Computed values

1. Bi2ClScSe4 [C2/m]: DFT-PBEsol unit-cell volume (Z = 2) 398.7 Å³, volume per atom 24.92 Å³